{"formula": "La4SnSb2", "sg": "I-42d", "xc": "DFT (r2SCAN)", "remark": "the magnetic order is undecided", "magnetization M [μ_B/atom]": 0.22}
{"formula": "HgSb2", "sg": "P-3m1", "xc": "r²SCAN+rVV10", "magnetization M [μ_B/atom]": 0.00}